Calculated properties

According to DFT (r2SCAN), Ca$_{2}$MgPd$_{2}$ [Immm, #71] has an elastic constant (C11) of 97.2 GPa, an elastic constant (C12) of 51.2 GPa, an elastic constant (C13) of 42.5 GPa, an elastic constant (C22) of 107 GPa, an elastic constant (C23) of 29.8 GPa and an elastic constant (C33) of 83.5 GPa.